{"compound": "Sr3In5", "space_group": "Cmcm", "method": "r2SCAN", "unit cell volume (Z = 4) [Å³]": 1003, "volume per atom [Å³]": 31.35}
{"compound": "VCo3CaO8", "space_group": "R-3m", "method": "PBE+U", "volume of the conventional unit cell (hexagonal axes) [Å³]": 459.4, "number of atoms in the cell": 39, "volume per atom [Å³]": 11.78}
{"compound": "La2S3", "space_group": "Pnma", "method": "BLYP", "unit cell volume (Z = 4) [Å³]": 534.6, "volume per atom [Å³]": 26.73}
{"compound": "Li2Rh4Bi3", "space_group": "P63/mcm", "method": "r²SCAN+rVV10", "volume of the conventional unit cell [Å³]": 313.2, "number of atoms in the cell": 18, "volume per atom [Å³]": 17.40}
{"compound": "AlCu", "space_group": "P4/nmm", "method": "EAM (force field)", "remark": "doubtful: it relaxed to a cell whose proportions differ from the given one's by over 8%", "conventional cell volume (Z = 2) [Å³]": 57.86}
{"compound": "PbS2", "space_group": "P42/mnm", "method": "r²SCAN+SOC", "volume of the unit cell (6 atoms) [Å³]": 160.1}
{"compound": "PdLaTe", "space_group": "P-6m2", "method": "rev-vdW-DF2", "unit cell volume [Å³]": 77.50, "number of formula units Z": 1}
{"compound": "Zr6C3O2N", "space_group": "C2/m", "method": "r2SCAN", "volume of the conventional unit cell [Å³]": 303.1, "number of formula units Z": 2}
{"compound": "PbSr4O5", "space_group": "I4/mmm", "method": "r2SCAN", "conventional cell volume (Z = 2) [Å³]": 347.0, "volume per atom [Å³]": 17.35}
{"compound": "Al3CuLi2", "space_group": "P6_3/mmc", "method": "r2SCAN", "cell volume V (12 atoms) [Å³]": 193.9}
{"compound": "ZrSi5C4Ge2", "space_group": "Pmm2", "method": "PET-OMat-S (machine-learned potential)", "unit cell volume [Å³]": 174.3, "number of formula units Z": 1}
{"compound": "Zn2CaP2", "space_group": "P-3m1", "method": "PBE", "unit cell volume [Å³]": 96.20, "number of atoms in the cell": 5}
{"compound": "SnCeO4", "space_group": "P4/mmm", "method": "PBE0", "cell volume V (Z = 1) [Å³]": 72.29, "volume per atom [Å³]": 12.05}
{"compound": "Mn2NiTl2O6", "space_group": "R-3", "method": "r²SCAN+U+rVV10", "cell volume V (hexagonal axes, 33 atoms) [Å³]": 481.8, "volume per atom [Å³]": 14.60}
{"compound": "Zn2Mg3O5", "space_group": "Immm", "method": "PBE+D3(BJ)", "cell volume [Å³]": 191.8, "number of atoms in the cell": 20}
{"compound": "Se", "space_group": "C2", "method": "vdW-DF-cx", "remark": "doubtful: it relaxed to a cell whose proportions differ from the given one's by over 8%", "cell volume [Å³]": 151.5, "number of atoms in the cell": 6}
{"compound": "Fe5Ge3", "space_group": "I4/mcm", "method": "PBEsol", "unit cell volume (Z = 4) [Å³]": 384.9, "volume per atom [Å³]": 12.03}
{"compound": "UPbBa2O6", "space_group": "P2_1/c", "method": "r2SCAN", "volume of the conventional unit cell [Å³]": 353.4, "number of atoms in the cell": 20}
{"compound": "orthorhombic perovskite CrLaO3", "method": "r2SCAN", "volume of the conventional unit cell (20 atoms) [Å³]": 234.8, "volume per atom [Å³]": 11.74}
{"compound": "AlLiSiI6Br2", "space_group": "P2_13", "method": "r2SCAN", "cell volume V (44 atoms) [Å³]": 1861, "volume per atom [Å³]": 42.30}
{"compound": "HgNa2K2As2", "space_group": "R-3m", "method": "r²SCAN+D4+SOC", "cell volume (hexagonal axes, Z = 3) [Å³]": 691.1}
{"compound": "Pd7Sb", "space_group": "Fm-3m", "method": "SOGGA", "cell volume (32 atoms) [Å³]": 478.6}
{"compound": "Nb3N2", "space_group": "R-3c", "method": "PET-MAD-S 1.6 (machine-learned potential)", "volume of the conventional unit cell (hexagonal axes) [Å³]": 374.9, "number of formula units Z": 6, "volume per atom [Å³]": 12.50}
{"compound": "MnO", "space_group": "P-62m", "method": "HSE03", "volume of the unit cell (Z = 3) [Å³]": 72.78}